MnAuO3 (P21/m), at 300 K
functional: r²SCAN+U
phonon frequency below which 50% of the heat is carried for a grain size of 100 nm: 90 1/cm
phonon frequency below which 90% of the heat is carried for a grain size of 100 nm: 269 1/cm